First-principles data

According to DFT (r2SCAN), CuMnSe4 (P21/c) has a states at the Fermi level per eV per atom of its element (Cu 3d) of 0.41, a states at the Fermi level per eV per atom of its element (Mn 3d) of 0.21 and a states at the Fermi level per eV per atom of its element (Se 4p) of 0.32.

According to r²SCAN+rVV10, C12H8MoN2O4Zn (P21/m) has an electron mass (along c) of 2.4 m_e, an electron mass (along b) of 7.4 m_e and an electron mass (normal to the bc plane) of 48 m_e.

At the r²SCAN+rVV10 with HSE06 band edges level, the point defect V_{In} in ZnIn2Se2S2 (P1) (1a (0.5, 0.49, 0.0), allowed μi giving the lowest defect ΔHf) shows a formation energy with Fermi level at valence band top (charge +3) of 1.67 eV, a formation energy with Fermi level at valence band top (charge +2) of 1.71 eV, a formation energy with Fermi level at valence band top (charge +1) of 1.96 eV, a formation energy with Fermi level at valence band top (charge 0) of 3.37 eV, a formation energy with Fermi level at valence band top (charge -1) of 3.86 eV and a formation energy with Fermi level at valence band top (charge -2) of 5.03 eV.

At the r²SCAN + SOC level, holes in Er2O2S (P-3m1) shows a highest power factor over relaxation time (300 K) of 11 ×10¹⁰ W/(m K² s), a highest power factor over relaxation time (600 K) of 28 ×10¹⁰ W/(m K² s) and a highest power factor over relaxation time (900 K) of 43 ×10¹⁰ W/(m K² s).

At the DFT (r2SCAN) level, La3RhIn5 (P-62m) shows a unscreened plasma energy of free electrons of 2.44 eV, a least unscreened plasma energy over polarisations of 1.75 eV, a lowest plasmon of 12.05 eV, a sunlight absorbed by an opaque piece of 45 %, a daylight through a 10 nm film of 23 % and a width of hyperbolic range of 0.00 eV.

At the hybrid DFT (HSE06) level, CsLi2TlBr6 (P1) shows a calculated band gap of 2.45 eV.

At the r²SCAN with HSE06 band edges level, the point defect H_{i} in ordered Ga0.75Al0.25P (P-43m) shows a transition level above valence band (+1/-1) of 1.30 eV and a transition level below conduction band (+1/-1) of 0.99 eV.

At the DFT (r2SCAN) level, Cu10Co4MnSn5S20 (I-4) shows a calculated band gap with spin-orbit coupling of 0.80 eV.

At the DFT (r2SCAN) level, Ni14GeSb (P4/mmm) shows a states at the Fermi level per eV per atom of its element (Ni 3d) of 1.05, a states at the Fermi level per eV per atom of its element (Ge 4s) of 0.087, a states at the Fermi level per eV per atom of its element (Ge 4p) of 0.22, a states at the Fermi level per eV per atom of its element (Sb 5s) of 0.086 and a states at the Fermi level per eV per atom of its element (Sb 5p) of 0.22.

At the DFT (r2SCAN) level, CaEu4F10 (Immm) shows an electron density of states mass of 0.33 m_e, an effective density of conduction states at 300 K of 4.8e+18 per cm³, a distance to the next conduction band of its spin of 0.87 eV, a distance to the conduction bottom of the other spin of 0.44 eV, a hole density of states mass of 35 m_e and an effective density of valence states at 300 K of 5.2e+21 per cm³.

According to r²SCAN+rVV10, Ba8RhCu2 (C2/m) has a states at the Fermi level per eV per atom of its element (Ba 5d) of 0.62, a states at the Fermi level per eV per atom of its element (Rh 4d) of 0.10 and a states at the Fermi level per eV per atom of its element (Cu 3d) of 0.033.

According to r²SCAN with HSE06 band edges, Cu on As's site in KCu4AsS4 (P21) has a transition level above valence band (-2/-4) of 2.11 eV and a transition level below conduction band (-2/-4) of 0.14 eV.

According to r²SCAN, quasi-harmonic to first order, Nd2Zn6SnGe2 (Amm2) has a mean linear thermal expansion at 300 K by r2SCAN of 18.7 10⁻⁶/K, a mean Grüneisen parameter at 300 K by r2SCAN of 2.15 and a thermal pressure coefficient at 300 K by r2SCAN of 4.41 MPa/K.

According to r²SCAN+rVV10 with HSE06 band edges, the V2AlC(0001) (P63/mmc)/Si2CN4(100) (Aea2) contact (remark: this method failed a lab check: a barrier's change between two metals on one substrate) has an electron barrier of 2.64 eV and a hole barrier of 3.13 eV.

According to r²SCAN+rVV10, rhenium pentachloride (P21/c) has a mean Bader charge (Re) of 1.95 e and a mean Bader charge (Cl) of -0.39 e.

According to rVV10, WOCl4 (I4) (remark: without LO-TO splitting) has a top optical phonon of 764 cm-1.

At the r²SCAN+rVV10 with HSE06 band edges level, InAs(110) (F-43m) with a ZrS3(001) (P21/m) overlayer shows a valence offset (film less substrate) of -1.34 eV and a conduction offset (film less substrate) of 0.34 eV.

According to DFT (r2SCAN), ScPtAu2 (P4mm) has a mean Bader basin volume (Sc) of 9.9 Å³, a mean Bader basin volume (Pt) of 21.1 Å³ and a mean Bader basin volume (Au) of 19.7 Å³.

At the r²SCAN+rVV10 level, ordered MnTe0.5Se1.5 (Pm) shows a log moment slope with log volume of 0.36 and a hydrostatic bulk modulus of 33.4 GPa.

According to DFT (r2SCAN), a Ba/AlGaN2(10-10) Schottky contact has an interface energy of 0.66 J/m².

According to r²SCAN+rVV10, CsAgLaBr6 (C2) has an electron mass (along b) of 21 m_e.

According to PET-OMat-S (machine-learned potential), ZrTi2AlIn2 (I4/mmm) has an elastic constant C44 of 74.10 GPa, a Poisson's ratio (Hill average) of 0.272, a longitudinal speed of sound in a polycrystal of 5.011 km/s, a transverse speed of sound in a polycrystal of 2.805 km/s and an elastic Debye temperature of 346.6 K.

At the SevenNet-l3i5 (machine-learned potential) level, the (010) surface plane of Fe2HfSi2 (Pbcm) (3.5 Å slab) shows a surface energy of 2.30 J/m2.

According to r²SCAN+D3(BJ), CsRbBr2F2 (I4mm) (at a pressure of 4 GPa) has a lowest optical phonon at the zone centre (negative if imaginary) of 26.49 cm⁻¹, a mean electronic relative permittivity of 2.976, a long-wavelength refractive index (mean over directions) of 1.725 and a birefringence (extraordinary less ordinary index) of 0.411.

According to r²SCAN+rVV10, RbScI4 (C2/c) has a mean Bader charge (Rb) of 0.85 e, a mean Bader charge (Sc) of 1.81 e and a mean Bader charge (I) of -0.67 e.

At the DFT (r2SCAN) level, K2LiInMo3O12 (P21) shows an electron density of states mass of 2.2 m_e, an effective density of conduction states at 300 K of 8.4e+19 per cm³, a distance to the next conduction band of 0.15 eV, a hole mass of 23 m_e, a hole density of states mass of 13 m_e and an effective density of valence states at 300 K of 1.1e+21 per cm³.

At the DFT (r2SCAN) level, La4O4S3 (Amm2) (600 K) shows a lattice thermal conductivity within one 100 nm grain (a) of 2.5 W/(m K), a lattice thermal conductivity within one 100 nm grain (b) of 3.1 W/(m K) and a lattice thermal conductivity within one 100 nm grain (c) of 1.2 W/(m K).

At the DFT-PBEsol level, Al4ZrSiO10 (Amm2) shows a mean electronic relative permittivity of 3.454 and a long-wavelength refractive index (mean over directions) of 1.859.

At the r²SCAN+rVV10 level, Ag3Pt3Te8 (R-3m) shows a states at the Fermi level per eV per atom of its element (Ag 4d) of 0.21, a states at the Fermi level per eV per atom of its element (Pt 5d) of 0.41, a states at the Fermi level per eV per atom of its element (Te 5s) of 0.042 and a states at the Fermi level per eV per atom of its element (Te 5p) of 0.66.

At the DFT (r2SCAN) level, SrLaO2(O2) (Cm) shows a density of 4.84 g/cm³ and an energy above competing phases of 93 meV/atom.

At the r²SCAN+rVV10 level, BaMg2MnTe4 (Cmcm) shows an electron mass (along a) of 0.50 m_e, an electron mass (along c) of 1.3 m_e and an electron mass (along b) of 2.2 m_e.

At the DFT (r2SCAN) level, CoAgTe4 (P2/m) (at a pressure of 1 GPa) shows a calculated band gap of 0.00 eV.